Simulation summary

According to BLYP, Cu3Se2 (copper selenide) [R32] (on the lattice of Pd3Se2) has an average DOS within approximately ±0.2 eV of the Fermi level of 1.022 states/eV per atom. At the N12 level, SrRhGe3 (strontium rhodium germanide) [I4mm] shows an average DOS within approximately ±0.2 eV of the Fermi level of 0.348 states/eV per atom. At the TM level, intermetallic IrSn4 [Ccce] (-2.4% biaxial strain in the (010) plane) (remark: doubtful) shows an average DOS within approximately ±0.2 eV of the Fermi level of 0.310 states/eV per atom. According to AM05, intermetallic TaAu [P4/nmm] (+1.2% uniaxial strain along [100]) has an average DOS within approximately ±0.2 eV of the Fermi level of 0.769 states/eV per atom and a Fermi velocity averaged over the Fermi surface of 5.139 10⁵ m/s.